DFT results

Crystal & Symmetry & Theory & Result \\
\hline
NbMoS2Se2 & P3m1 & rev-vdW-DF2 & cell volume (12 atoms) 237.9 Å³; volume per atom 19.82 Å³ \\
NaSnN & P63mc & GGA-PBEsol & cell volume (Z = 2) 103.9 Å³ \\
NbNiRuPt & Pmmm & r²SCAN & cell volume 56.40 Å³; number of atoms in the cell 4; volume per atom 14.10 Å³ \\
Mg3MoO6 & R3 & GGA-PBEsol & cell volume (hexagonal axes, 30 atoms) 314.3 Å³ \\
BiVO4 & Ama2 & r²SCAN & cell volume 427.2 Å³; number of formula units Z 4 \\
BeCaSnSiP4 & I-4 & PET-MAD-S 1.6 (machine-learned potential) & cell volume (Z = 2) 357.5 Å³ \\
SnGe2STe2 & Imm2 & r²SCAN & cell volume 328.9 Å³; number of formula units Z 2 \\
Cd2SnGeP3As & Cm & r²SCAN & cell volume 394.0 Å³; number of atoms in the cell 16; volume per atom 24.63 Å³ \\
Ca2Sc2O5 & P4/mmm & mBEEF & cell volume (Z = 1) 124.5 Å³; volume per atom 13.84 Å³ \\
ordered Sn0.25Si0.75 & P2/m & PET-MAD-S 1.6 (machine-learned potential) & cell volume 187.7 Å³; number of atoms in the cell 8 \\
beta′-AuZn & - & r²SCAN & cell volume 31.20 Å³; number of atoms in the cell 2; volume per atom 15.60 Å³ \\
Nb4V3Mo2 & P-3m1 & PET-OMAD-S (machine-learned potential) & cell volume (Z = 1) 139.8 Å³ \\
Ba2Pd12As7 & P-3 & r²SCAN & cell volume 378.4 Å³; number of atoms in the cell 21; volume per atom 18.02 Å³ \\
MgZnTeS & P3m1 & HSE & cell volume 103.8 Å³; number of formula units Z 1 \\
Nd2Ga2Se & R-3m & HSE & cell volume (hexagonal axes) 362.9 Å³; number of formula units Z 3 \\
ordered In0.5Al0.5N & Pmn21 & GGA-PBE & cell volume (8 atoms) 104.6 Å³ \\
C10H12N4O5S & P1 & HSE06+D3 & cell volume (32 atoms) 298.9 Å³ \\
Mg2Cd2SeTe3 & Fmm2 & r²SCAN & cell volume 1043 Å³; number of formula units Z 4 \\
Ta2MoCo & Fm-3m & MACE-MPA-0 (machine-learned potential) & cell volume (16 atoms) 248.6 Å³; volume per atom 15.54 Å³ \\
LiMg4GaO6 & C2/m & HSE & cell volume (Z = 6) 655.2 Å³ \\
Mg2Ir5GeB2 & P4/mbm & r²SCAN & cell volume 258.4 Å³; number of atoms in the cell 20; volume per atom 12.92 Å³ \\
GaLuO3 & C2/m & GGA-PBE & cell volume 263.2 Å³; number of formula units Z 4 \\
SrFeO2 & P4/mmm & GGA-PBEsol & cell volume (4 atoms) 51.42 Å³ \\
Y2NiIrAl & Imm2 & r²SCAN & cell volume (Z = 2) 194.4 Å³; volume per atom 19.44 Å³ \\
SrCO3 & R32 & MACE-MPA-0 (machine-learned potential) & cell volume (hexagonal axes) 222.6 Å³; number of formula units Z 3 \\
Na2LiCo3O6 & C2/m & GGA-PBE & cell volume (24 atoms) 221.8 Å³; volume per atom 9.241 Å³ \\
InPa(BO3)2 & C2/c & r²SCAN & cell volume 541.2 Å³; number of formula units Z 4 \\
ScIn2YN4 & P3m1 & MACE-MPA-0+D3(BJ) (machine-learned potential) & cell volume 125.9 Å³; number of formula units Z 1 \\
CdAg3 & P-6m2 & HSE & cell volume 74.07 Å³; number of atoms in the cell 4 \\
diamond-cubic Ge & Fd-3m & OFR2 & cell volume 180.0 Å³; number of atoms in the cell 8; volume per atom 22.50 Å³ \\
PtFeNi6 & Cmmm & GGA-PBEsol & cell volume 357.1 Å³; number of atoms in the cell 32 \\
Sr(OH)2 & Pnma & optB88-vdW & cell volume (Z = 4) 233.0 Å³ \\